First-principles data

Crystal; Space group; Method; Result
GaBNP; P3m1; DFT (PBE); "unit cell volume 48.11 Å³; number of atoms in the cell 4"
TaTeCl9; C2/c; r²SCAN+rVV10; "unit cell volume (88 atoms) 2462 Å³; volume per atom 27.98 Å³"
AgInSe2; Amm2; PET-OMat-S (machine-learned potential); unit cell volume (Z = 8) 937.3 Å³
CsSrGaCl6; P312; MACE-MPA-0+D3(BJ) (machine-learned potential); "unit cell volume 312.6 Å³; number of formula units Z 1"
TiTaO3N; P21/c; HSE06 hybrid DFT; unit cell volume (24 atoms) 245.5 Å³
Co7Ag; Fm-3m; HSE06 hybrid DFT; "unit cell volume 408.4 Å³; number of atoms in the cell 32"
Eu4Ge4O11; Cmm2; r2SCAN meta-GGA; "unit cell volume (38 atoms) 459.0 Å³; volume per atom 12.08 Å³"
Cu2SiTe3; Cc; r2SCAN meta-GGA; "unit cell volume 623.8 Å³; number of formula units Z 4"
YBeO2F; Cmcm; r2SCAN meta-GGA; "unit cell volume 232.0 Å³; number of formula units Z 4; volume per atom 11.60 Å³"
Sr4Al2Ge2BiAs; Pm; WC; unit cell volume (10 atoms) 304.8 Å³
CrNi14Rh; Amm2; r2SCAN meta-GGA; unit cell volume (32 atoms) 350.1 Å³
PbGe2Si3N8; Pm; MACE-MPA-0 (machine-learned potential); unit cell volume (14 atoms) 171.5 Å³